Simulation summary

Task: estimate the HSE06 result for O on the N site (O_N) (next to 2 Hf and 4 Zr) in triclinic Zr2Hf2N3 (P-1) (site fraction 1/12) (remark: doubtful: it includes the strain energy of another functional's geometry).
Answer: ΔE_sub -1.20 eV

Task: estimate the r²SCAN result for monoclinic NiCaSr3 (P21/m).
Answer: Sr 4d projected DOS at the Fermi level (states/eV per Sr atom) 0.60, Ca 3d projected DOS at the Fermi level (states/eV per Ca atom) 0.46 and Ni 3d projected DOS at the Fermi level (states/eV per Ni atom) 0.52

Q: What does r²SCAN give for Cl on O's site next to N on O's site in Cu2O (Pn-3m) (remark: Cl_O–N_O(-1) has rearranged away from the named sites; Cl_O–N_O can rearrange into a lower defect)?
A: The (0/1-) defect level above the top of the valence band is 0.59 eV.

Q: What does r²SCAN give for CaFe2O4-type La2BaO4?
A: The shortest La–O bond length is 2.36 Å and the shortest Ba–O bond length is 2.80 Å.

Task: estimate the r2SCAN+U result for monoclinic VGaZnO4 (C2/m).
Answer: formation energy -2.20 eV per atom

Task: estimate the r2SCAN+rVV10 result for the (102) surface plane of orthorhombic antimony selenoiodide (Pnma).
Answer: specific surface energy 0.25 J/m^2

Task: estimate the PBEsol result for Bi on the Sn site (Bi_Sn) in tetragonal Sn2AlLa9 (P4/mmm) (site fraction 1/4).
Answer: ΔE_sub -0.12 eV

Task: estimate the r2SCAN+rVV10 result for a neutral vacancy on the Si sublattice (V_Si) in orthorhombic Ga2BaSi2 (Cmcm) (30-atom simulation cell, with respect to the elemental phases).
Answer: defect formation enthalpy ΔHf 1.53 eV